TaMo2W3Al2 (C2, No. 5) | PET-OMAD-S (machine-learned potential) | unit-cell volume (16 atoms) 246.0 Å³ | volume per atom 15.38 Å³
SrRhCoSn2 (P4/nmm, No. 129) | DFT-PBEsol | unit-cell volume 206.1 Å³ | number of formula units Z 2 | volume per atom 20.61 Å³
ZnNa2SiSe4 (Fmm2, No. 42) | DFT-r2SCAN | unit-cell volume (32 atoms) 832.4 Å³ | volume per atom 26.01 Å³
SrSnZr2O6 (P4/mmm, No. 123) | DFT-PBE | unit-cell volume (Z = 1) 145.4 Å³ | volume per atom 14.54 Å³
Zn2Si2As3P (C2) | DFT-HSE06 | unit-cell volume (16 atoms) 334.6 Å³
Rb2OsO4 (I-42m, No. 121) | DFT-PBEsol | unit-cell volume 343.7 Å³ | number of atoms in the cell 14
TlCrS2 (R3m) | DFT-r2SCAN | unit-cell volume (hexagonal axes, Z = 3) 248.8 Å³
vacancy-ordered double perovskite cesium hexachlorotitanate | DFT-PBEsol | unit-cell volume (36 atoms) 1059 Å³
MgPtSn (F-43m, No. 216) | DFT-r2SCAN | unit-cell volume (Z = 4) 249.7 Å³
TaMo3 (R-3m, No. 166) | DFT-r2SCAN | unit-cell volume (hexagonal axes) 194.3 Å³ | number of atoms in the cell 12
Co2Fe3AlO8 (R3m, No. 160) | PBE+U | unit-cell volume (hexagonal axes, Z = 3) 452.3 Å³ | volume per atom 10.77 Å³
Si5Ge6C (P3m1, No. 156) | GFN1-xTB (tight binding) | unit-cell volume 258.0 Å³ | number of formula units Z 1
rock salt zirconium nitride (Fm-3m, No. 225) | r2SCAN+SOC | unit-cell volume 96.46 Å³ | number of formula units Z 4 | volume per atom 12.06 Å³
CaPdTe (F-43m, No. 216) | WC | unit-cell volume 286.3 Å³ | number of atoms in the cell 12
Pd2CuSn (Pmma, No. 51) | DFT-r2SCAN | unit-cell volume (Z = 4) 246.2 Å³
FeNi4Ge3 (P4/mmm) | DFT-PBEsol | unit-cell volume 96.89 Å³ | number of atoms in the cell 8
Au3Ni5 (I-4m2, No. 119) | HSE12s (remark: doubtful: the cell isn't fully relaxed) | unit-cell volume 233.5 Å³ | number of formula units Z 2
EuCo2Ge2 (I4/mmm, No. 139) | DFT-PBE | unit-cell volume (10 atoms) 167.3 Å³
Sr2Rh5InB2 (P4/mbm, No. 127) | DFT-r2SCAN | unit-cell volume 311.0 Å³ | number of formula units Z 2
Cr2Si (Pnma, No. 62) | DFT-r2SCAN | unit-cell volume 156.6 Å³ | number of atoms in the cell 12
Ca2HfVN4 (P2/m) | r2SCAN+rVV10 (remark: doubtful: a missing or small moment may come from starting with too little spin, or none) | unit-cell volume (8 atoms) 94.40 Å³ | volume per atom 11.80 Å³
NiCu6 (C2/m) | DFT-PBEsol | unit-cell volume 156.4 Å³ | number of atoms in the cell 14 | volume per atom 11.17 Å³
TiWN2 (R-3m, No. 166) | DFT-PBE | unit-cell volume (hexagonal axes, Z = 3) 118.7 Å³ | volume per atom 9.889 Å³
Si3C5 (P-43m, No. 215) | DFT-PBE | unit-cell volume 73.95 Å³ | number of formula units Z 1